DFT results

Formula & Space group & Functional & Result \\
\hline
Ba2Pd4AuSb3 & P-4m2 & r²SCAN & conventional cell volume (Z = 1) 239.8 Å³ \\
Sc$_5$Ru$_6$Sn & No. 65 & r²SCAN & conventional cell volume (Z = 2) 390.5 Å³ \\
LiSr$_2$Mg$_2$ScN$_4$ & No. 4 & r²SCAN & conventional cell volume 289.6 Å³; number of formula units Z 2 \\
NaCl-type UN & - & RPBE & conventional cell volume 117.4 Å³; number of atoms in the cell 8 \\